Simulation summary

Within HSE06 with spin–orbit coupling, holes in ordered Hg₀.₅Cd₀.₅Te (Cm, No. 8) is found to have a peak relaxation-time-normalized power factor at room temperature of 4.4 ×10¹⁰ W/(m K² s), a peak relaxation-time-normalized power factor at 600 K of 13 ×10¹⁰ W/(m K² s) and a peak relaxation-time-normalized power factor at 900 K of 24 ×10¹⁰ W/(m K² s).
Within r2SCAN, AgMgBi (F-43m, No. 216) (P = 3 GPa) is found to have a cell volume per atom of 23.7 A^3/atom.
Hg₃Ga₂S₆ (R3, No. 146) was studied in HSE06, where its computed energy gap equals 1.75 eV.
Cs₃ErSc₂Te₆ (C2/m, No. 12) was studied in HSE06 (remark: 4f levels left out), where its computed energy gap equals 1.65 eV.